First-principles data

CeRuPb [P4/nmm] by r2SCAN meta-GGA → unit cell volume 146.0 Å³, number of atoms in the cell 6
tetragonal AuBi3 [P4/mmm] by SevenNet-0 (machine-learned potential) → unit cell volume (4 atoms) 129.0 Å³
rhombohedral NaCaBr3 [R-3] by r2SCAN meta-GGA → unit cell volume (hexagonal axes, Z = 6) 939.3 Å³
Mg23Al30 [R-3] by r2SCAN meta-GGA → unit cell volume (hexagonal axes) 2997 Å³, number of formula units Z 3